Formula & Space group & Functional & Remark & Result \\
\hline
Cs2AlBr5 & P4/mmm & PET-MAD-S 1.6 (machine-learned potential) & - & unit cell volume 311.7 Å³; number of formula units Z 1 \\
In2Ga2S2TeSe & Pm & DFT (r2SCAN) & doubtful: it relaxed to a cell whose proportions differ from the given one's by over 8% & unit cell volume 213.9 Å³; number of formula units Z 1; volume per atom 26.74 Å³ \\
Zn₄VTi & No. 123 & DFT (r2SCAN) & - & unit cell volume (Z = 1) 84.35 Å³ \\
hexagonal close-packed Li & - & DFT (PBEsol) & - & volume of the unit cell (2 atoms) 40.49 Å³; volume per atom 20.24 Å³ \\